Simulation summary

Crystal  Space group  System  Functional  Remark  Result
C24H21F2NO3  P1, No. 1  -  r2SCAN+rVV10  -  energy above hull 212 meV/atom; cohesive energy 5.11 eV/atom; density 1.47 g/cm³
Sc2RhGa2  P4/mbm  -  r2SCAN meta-GGA  -  mean Bader basin volume (Sc) 11.4 Å³; mean Bader basin volume (Rh) 24.7 Å³; mean Bader basin volume (Ga) 20.2 Å³
MgO  Fm-3m  B on Mg's site next to interstitial H  HSE06 hybrid DFT  shallow levels aren't counted  highest stable charge 2 e; lowest stable charge 0 e
Zr3SiC  Cmcm, No. 63  -  phonons alone in r2SCAN, at 300 K  -  mean free path of electrons at 300 K in r2SCAN, with any correction for spin-orbit coupling 4.9 nm; phonon-limited resistivity at 300 K in r2SCAN, with any correction for spin-orbit coupling 31.81 μΩ cm
Pt5SiBi  P4/mmm, No. 123  -  r2SCAN meta-GGA  elastically unstable  elastic constant (C11) 256 GPa; elastic constant (C12) 208 GPa; elastic constant (C13) 143 GPa; elastic constant (C33) 247 GPa; elastic constant (C44) -12.6 GPa; elastic constant (C66) 111 GPa
MoRu6Al5  Cmmm, No. 65  -  r2SCAN meta-GGA  -  density 8.57 g/cm³; energy above competing phases -4 meV/atom; cohesive energy 5.78 eV/atom; states at Fermi level 0.54 per eV per atom
ordered MgTe0.25Se0.75  R3m, No. 160  -  r2SCAN+rVV10  -  mean phonon frequency (Mg) 243 cm-1; mean phonon frequency (Te) 99 cm-1; mean phonon frequency (Se) 132 cm-1
Im-3m Na(110)/Pnma TiSi(110) interface  -  -  r2SCAN+rVV10  -  work of separation 1.07 J/m²; shortest distance across 2.86 Å; contact potential -1.17 eV